Computed values

ZrGe$_2$ (021) grown on LaOF (100) | r2SCAN+rVV10 (remark: this method failed a lab check: work of separation) | work of separation 0.60 J/m²
TiO$_2$ (101) (I4$_1$/amd) grown on SrCO$_3$ (001) | r2SCAN+rVV10 | work of separation 0.787 J/m² | shortest distance across 2.06 Å | interface dipole 2.10 eV
I-4 Ti3Ge(110) on P-6m2 WC(11-20), fit 2 | r2SCAN+rVV10 | work of separation 4.49 J/m² | shortest distance across 1.96 Å | contact potential -1.17 eV
PtSe$_2$ (0001) grown on BaF$_2$ (111) | r2SCAN+rVV10 (remark: this method failed a lab check: work of separation) | work of separation 0.25 J/m²